DFT results

| formula | space group | system | theory | remark | result | expt. |
|---|---|---|---|---|---|---|
| Ge4MoTi6W | C2/m | - | GGA-PBEsol | - | lowest optical phonon at the zone centre (negative if imaginary) 99.28 cm⁻¹ | - |
| AsCaCdCl | R-3m | keeping the CaZnAsCl lattice | rVV10 | - | lowest optical phonon at the zone centre (negative if imaginary) 53.94 cm⁻¹ | - |
| Li(110) [Im-3m] on YPd3(110) [Pm-3m], fit 3 | - | - | r2SCAN+rVV10 | - | work of separation 2.57 J/m²; shortest distance across 2.40 Å; contact potential -1.20 eV | - |
| Al2IrMg4Pt | P-6m2 | - | r2SCAN meta-GGA | doubtful: two programs disagree under PBEsol | refractive index at 193 nm 1.308 | - |
| Eu2(AsO4)(CO3) | P-1 | - | r2SCAN meta-GGA | - | states at the Fermi level 0.93 per eV per atom | - |
| alpha-VTeO4 | P21/c | at 600 K | r2SCAN+U+rVV10 | - | median free path (heat carriers) 13 nm; median speed (heat carriers) 2.4 km/s; median lifetime (heat carriers) 5.0 ps | - |
| KYP2S6 | P-1 | - | r2SCAN meta-GGA | - | bulk modulus 25 GPa | - |
| Ga2S2Te2Zn | C2 | - | HISS | - | lowest optical phonon at the zone centre (negative if imaginary) 71.10 cm⁻¹ | - |
| BGa2Ir3Mg3 | P-62m | - | r2SCAN meta-GGA | - | nearest neighbours (Ir–B) 2.27 Å; nearest neighbours (Mg–B) 2.57 Å; nearest neighbours (Ir–Ga) 2.64 Å | - |
| Hf3PTa | Pm-3m | - | HSE06 hybrid DFT | - | density of states within about 0.2 eV of the Fermi level 0.399 states/eV per atom; shear modulus (Hill average) 76.32 GPa; Young's modulus (Hill average) 193.3 GPa; elastic constant C11 310.5 GPa; elastic constant C12 51.86 GPa; elastic constant C44 52.83 GPa | - |
| rock-salt InSe | Fm-3m | Nb substituting for In, 1 in 16 | r2SCAN meta-GGA | - | lattice constant a 5.869 Å; mean distance from the doped site to its 6 nearest neighbours 2.634 Å; change in volume per atom 0.241 % | - |
| CrCo2Ir | Amm2 | - | r2SCAN meta-GGA | - | volume 12.3 Å³ per atom | - |
| CoMgO5P | P-1 | - | r2SCAN+U | - | mean electron effective mass 6.50 electron masses | - |
| Ag2Cl6GePb | R3 | - | r2SCAN meta-GGA | doubtful: two programs disagree under PBEsol | hole mass (harmonic mean over directions) 2.100 m_e | - |
| AgCl2Cs | Cmcm | (001) surface plane, 8.3 Å thick layer | r2SCAN meta-GGA | - | surface ionization energy 5.64 eV | - |
| Mo2Ru5AlB2 | P4/mbm | - | r2SCAN meta-GGA | - | interband ε2 (3 eV) 24; interband ε2 (5 eV) 12 | - |
| In3S6Y | P21/m | indium on the yttrium site, at the allowed chemical potentials that minimize its formation energy | r2SCAN with HSE06 band edges | - | formation energy with Fermi level at valence band top (charge +2) -0.35 eV; formation energy with Fermi level at valence band top (charge 0) 1.08 eV; formation energy with Fermi level at valence band top (charge -1) 2.55 eV; formation energy with Fermi level at valence band top (charge -2) 4.20 eV | - |
| Ba2NNi2Sb2 | C2/m | - | r2SCAN meta-GGA | - | states at Fermi level with spin-orbit coupling 0.53 per eV per atom | - |
| InLuO8V2 | I-4 | - | r2SCAN meta-GGA | - | volume 11.1 Å³ per atom | - |
| SSn6Te5 | P-3m1 | - | B3LYP | - | calculated band gap 0.86 eV | - |
| Ge5Sn3 | R3m | - | PET-MAD-S 1.6 (machine-learned potential) | metallic, and in good metals electrons carry most of the heat; the lattice part leaves out scattering by electrons, so may be too high | mean lattice thermal conductivity at 300 K 9.553 W/(m K); lattice thermal conductivity across the c axis at 300 K 11.39 W/(m K); lattice thermal conductivity along the c axis at 300 K 5.878 W/(m K); mean lattice thermal conductivity at 300 K with a single isotope of each element 10.13 W/(m K) | - |
| GeSc2Si | P21/m | - | r2SCAN meta-GGA | - | nearest neighbours (Ge–Si) 2.51 Å; nearest neighbours (Sc–Si) 2.76 Å; nearest neighbours (Sc–Ge) 2.77 Å | - |
| Pb2Sb2O4ICl | Amm2 | - | HSE06 hybrid DFT | - | calculated band gap 2.81 eV | - |
| Pnma Co2Si(101) on P-4m2 AlInAs2(100) [zincblende (110)] | - | - | r2SCAN+rVV10 | - | shortest distance across 2.22 Å; interface dipole 0.39 eV | - |
| Ga4La3Sc4 | Immm | - | r2SCAN meta-GGA | metallic, and in good metals electrons carry most of the heat | bulk over shear modulus 2.09; longitudinal sound speed 4.27 km/s; transverse sound speed 2.31 km/s; mean sound speed 2.58 km/s; Debye temperature 262 K; minimum lattice thermal conductivity 0.57 W/(m K) | - |
| tetragonal strontium carbide | I4/mmm | - | GGA-PBEsol | - | formation energy 0.10 eV per atom | formation enthalpy = -84.5 kJ/mol (tetragonal, 298 K) |
| K2SCl6 | C2/m | (001) surface, 11.1 Å film | HSE06 hybrid DFT | - | calculated band gap 3.12 eV | - |
| delafossite CuN2Nb | - | - | HSE06 with spin–orbit coupling | - | undoped Seebeck coefficient (a, 600 K) 131 μV/K; undoped Seebeck coefficient (a, 900 K) 16 μV/K; undoped Seebeck coefficient (c, 600 K) -160 μV/K; undoped Seebeck coefficient (c, 900 K) -73 μV/K | - |
| AuLiSi2Sr | I-4m2 | - | GGA-PBEsol | - | lowest optical phonon at the zone centre (negative if imaginary) 97.61 cm⁻¹; resistivity from phonons at 300 K (in the basal plane) 18.64 μΩ cm; resistivity from phonons at 300 K (along c) 12.79 μΩ cm; electron-phonon coupling constant λ 0.306; electrons' mean free path at 300 K 10.02 nm | - |
| GePdSc2 | P21/m | - | r2SCAN meta-GGA | - | electrons per atom (filled shells, Sc 3d) 1.7; band centre from the Fermi level (filled shells, Sc 3d) -2.12 eV; electrons per atom (filled shells, Pd 4d) 9.2; band centre from the Fermi level (filled shells, Pd 4d) -3.81 eV; electrons per atom (filled shells, Ge 4s) 1.5; band centre from the Fermi level (filled shells, Ge 4s) -8.79 eV | - |
| Li3ScSe3 | R-3 | - | r2SCAN meta-GGA | - | calculated band gap 2.23 eV | - |
| Al4C2SSe | I-4 | shear strain of +5.4% between the [100] and [001] directions | r2SCAN meta-GGA | - | calculated band gap 1.70 eV | - |